{"formula": "Bi2O2Te0.625Se0.375", "sg": "I4/mmm, No. 139", "case": "random alloy", "xc": "HSE06", "remark": "The cell didn't keep the structure that is given, since the atoms of one kind of site moved 0.09 Å together, so its values are those of a distorted form", "least direct gap at the points calculated [eV]": 1.88}